Calculated properties

* MnAl₆ [Cmcm], single calcium impurity atom: r2SCAN (remark: it replaces Al; with a chemical potential of 0.0 eV for the replaced atom) E_sol relative to the pure solute element 0.90 eV
* ZrCo₂RuB [P4/mmm]: r2SCAN (remark: metallic, and in good metals electrons carry most of the heat) B/G ratio 1.83, speed of sound (longitudinal) 6.43 km s⁻¹, v_t 3.62 km s⁻¹, mean acoustic wave velocity 4.02 km s⁻¹, Debye temperature 518 K, minimum phonon thermal conductivity 1.4 W/(m·K)
* cubic SrCl₂ (111)/trigonal Li₂CeP₂ (0001) junction: r2SCAN+rVV10 ideal work of separation (W_sep) 0.229 J m⁻², closest atomic contact across the interface 2.68 Å, interfacial dipole energy 0.129 eV
* Y₄AgIn [P4/mmm]: r2SCAN Y 4d PDOS per atom integrated over occupied states 2.1, barycentre of the filled part of the Y 4d band referenced to the Fermi energy -1.29 eV, Ag 4d PDOS per atom integrated over occupied states 9.7, barycentre of the filled part of the Ag 4d band referenced to the Fermi energy -5.19 eV, In 5s PDOS per atom integrated over occupied states 1.2, barycentre of the filled part of the In 5s band referenced to the Fermi energy -5.69 eV
* Sc2Mn3Ru [C2/m]: r2SCAN average QTAIM charge of Sc 1.46 e, average QTAIM charge of Mn -0.37 e, average QTAIM charge of Ru -1.80 e
* BaSm₂PdO₅ [P4/mbm]: r2SCAN Ba 5p PDOS per atom integrated over occupied states 5.9, occupied Ba 5p band center relative to the valence band maximum -11.53 eV, Sm 5d PDOS per atom integrated over occupied states 1.3, occupied Sm 5d band center relative to the valence band maximum -2.91 eV, Pd 4d PDOS per atom integrated over occupied states 8.5, occupied Pd 4d band center relative to the valence band maximum -2.31 eV
* Li₂MnSnSe₄ [I4̄], -1.5% biaxial strain in the (001) plane: HSE06 unit-cell parameter a 5.880 Å, c-axis lattice parameter 11.76 Å, density 4.111 g cm⁻³, mean nearest-neighbour distance 2.539 Å, d_min(Mn–first shell) 2.554 Å, longest Mn–neighbour distance in the first coordination sphere 2.554 Å [measured: unstrained Li2MnSnSe4 (orthorhombic): density 4.126 g/cm³ (calculated from X-ray cell)]
* La₂ZnO₄ [C2/m]: r2SCAN O 2p PDOS per atom integrated over occupied states 4.9, occupied O 2p band center relative to the valence band maximum -1.40 eV